Task: estimate the PBE result for Lu$_{2}$AlSi$_{2}$ in Immm.
Answer: volume of the conventional unit cell (10 atoms) 191.3 Å³

Q: What does r2SCAN+U give for LiPdCrO$_{4}$ in Imma?
A: The unit cell volume (Z = 4) is 315.6 Å³.

Task: estimate the MACE-MPA-0 (machine-learned potential) result for KTlLi$_{3}$I$_{5}$ in Cm.
Answer: conventional cell volume (20 atoms) 720.4 Å³

Q: What does SevenNet-l3i5 (machine-learned potential) give for SnGe4Si in C2?
A: The conventional cell volume (24 atoms) is 546.1 Å³.

Task: estimate the r2SCAN+rVV10 result for Y2Te2Se in R-3m.
Answer: unit cell volume (hexagonal axes) 480.6 Å³ and number of formula units Z 3

Task: estimate the EAM (force field) result for TaAu$_{3}$ in P$\bar{6}$m2.
Answer: conventional cell volume 70.09 Å³ and number of formula units Z 1

Q: What does r2SCAN give for ZrRuAl3 in Pm-3m?
A: The unit cell volume is 244.8 Å³ and the number of atoms in the cell is 15.

Task: estimate the PBEsol result for η-AuSn$_{4}$ in Ccce.
Answer: volume of the unit cell 496.8 Å³ and number of atoms in the cell 20

Task: estimate the revPBE+D3 result for demicheleite-(Br) (BiSBr) in Pnma.
Answer: cell volume (12 atoms) 312.6 Å³ and volume per atom 26.05 Å³

Q: What does HSE06 give for Ni$_{2}$GaSb in P$\bar{6}$m2?
A: The unit cell volume is 61.69 Å³, the number of atoms in the cell is 4 and the volume per atom is 15.42 Å³.

Task: estimate the PBEsol result for Ag$_{2}$B in Immm.
Answer: unit cell volume 84.88 Å³ and number of atoms in the cell 6

Task: estimate the r2SCAN result for SnGe in Pmma.
Answer: unit cell volume 115.5 Å³ and number of formula units Z 2